We ran rVV10 on germanium telluride (space group No. 72) and found that its cell volume (Z = 8) is 596.3 Å³.

We ran r²SCAN on Yb<sub>2</sub>MoN<sub>4</sub> (space group No. 14) and found that its cell volume is 378.3 Å³ and its number of atoms in the cell is 28.

We ran r²SCAN+rVV10 on InSi2P (space group Pmn21) and found that its cell volume (Z = 2) is 179.8 Å³ and its volume per atom is 22.48 Å³.

We ran rev-vdW-DF2 on SnGe3Se4 (space group Pm) and found that its cell volume is 196.2 Å³ and its number of atoms in the cell is 8.

We ran r²SCAN on TaNb2Os3Rh6 (space group C2/m) and found that its cell volume is 349.9 Å³, its number of atoms in the cell is 24 and its volume per atom is 14.58 Å³.

We ran GGA-PBEsol on Sr<sub>3</sub>Hf<sub>2</sub>ZrO<sub>9</sub> (space group No. 164) and found that its cell volume (15 atoms) is 208.0 Å³ and its volume per atom is 13.87 Å³.

We ran PET-OMat-S (machine-learned potential) on Cd2WNbN4 (space group P-6m2, hexagonal) and found that its cell volume is 94.88 Å³ and its number of atoms in the cell is 8.

We ran GGA-PBEsol on lanthanum cobalt oxyphosphide (space group No. 129) and found that its cell volume (8 atoms) is 126.6 Å³.

When CdZnTe<sub>2</sub> (space group No. 31) is calculated with r²SCAN, the cell volume is 254.1 Å³ and the number of formula units Z is 2.

We ran GGA-PBEsol on CsKSn<sub>2</sub>O<sub>3</sub> (space group No. 5) and found that its cell volume is 653.3 Å³ and its number of formula units Z is 4.

When Sr2SbCl (space group R-3m) is calculated with PET-OMat-S (machine-learned potential), the cell volume (hexagonal axes, 12 atoms) is 429.2 Å³.

We ran DFT-LDA on TaMo3N4 (space group P-3m1) and found that its cell volume is 78.85 Å³, its number of formula units Z is 1 and its volume per atom is 9.857 Å³.